DFT (r2SCAN) run on LiAg2Ge [#225] finished: volume of the unit cell = 257.8 Å³, number of atoms in the cell = 16
DFT-PBEsol run on BaMg4Ga2Al [#123] finished: volume of the unit cell = 196.2 Å³, number of atoms in the cell = 8, volume per atom = 24.53 Å³
DFT (r2SCAN) run on face-centered cubic iridium finished: volume of the unit cell = 57.02 Å³, number of atoms in the cell = 4, volume per atom = 14.26 Å³
DFT (r2SCAN) run on Ta3Nb3C4 [Amm2] finished: volume of the unit cell = 241.2 Å³, number of atoms in the cell = 20, volume per atom = 12.06 Å³
hybrid DFT (HSE06) run on Mg2Zn3S5 [#119] finished: volume of the unit cell = 420.7 Å³, number of atoms in the cell = 20, volume per atom = 21.03 Å³
DFT-PBEsol run on NaLiTa2O6 [#146] finished: volume of the unit cell (hexagonal axes) = 339.9 Å³, number of formula units Z = 3
LAK run on Ti2InSi [#123] finished: volume of the unit cell = 69.11 Å³, number of atoms in the cell = 4
PBE+U run on Gd10CoSn3 [#194] finished: volume of the unit cell (Z = 2) = 827.4 Å³, volume per atom = 29.55 Å³
DFT (LDA) run on rock-salt tin arsenide finished: volume of the unit cell = 181.6 Å³, number of atoms in the cell = 8
DFT (LDA) run on Mg2Cd4S3Se3 [#156] finished: volume of the unit cell (12 atoms) = 304.4 Å³, volume per atom = 25.37 Å³
WC run on Zn2PS4 [#121] finished: volume of the unit cell (Z = 2) = 276.9 Å³, volume per atom = 19.78 Å³
DFT (r2SCAN) run on RuAsPo [#14] finished: volume of the unit cell (Z = 4) = 254.6 Å³
MACE-MPA-0 (machine-learned potential) run on bcc copper finished: volume of the unit cell (2 atoms) = 24.23 Å³, volume per atom = 12.11 Å³
LAK run on Sc4C3 [I-43d] finished: volume of the unit cell (Z = 4) = 379.4 Å³
r2SCAN+U run on copper metasilicate (CuSiO3) [#11] finished: volume of the unit cell = 123.4 Å³, number of atoms in the cell = 10
r2SCAN+U run on CsCuF4 [#140] finished: volume of the unit cell (24 atoms) = 470.4 Å³
DFT-PBEsol run on NiCoSi2 [P4/mmm] finished: volume of the unit cell = 42.60 Å³, number of formula units Z = 1
DFT (r2SCAN) run on VWAs4 [#12] finished: volume of the unit cell = 398.2 Å³, number of atoms in the cell = 24
r2SCAN+U run on Nb3V5O20 [#1] finished: volume of the unit cell (28 atoms) = 443.0 Å³
DFT-PBE run on In2Al2AsSb3 [Imm2] finished: volume of the unit cell = 410.3 Å³, number of formula units Z = 2
DFT (r2SCAN) run on YbNbSiO5 [#2] finished: volume of the unit cell (Z = 2) = 197.1 Å³
DFT (LDA) run on C16 Zr2Ni [#140] finished: volume of the unit cell (Z = 4) = 204.8 Å³
hybrid DFT (HSE06) run on Y2GeS [#166] finished: volume of the unit cell (hexagonal axes, Z = 3) = 282.4 Å³
MACE-MPA-0 (machine-learned potential) run on Ba3In2BiSb3 [#8] finished: volume of the unit cell = 678.1 Å³, number of formula units Z = 2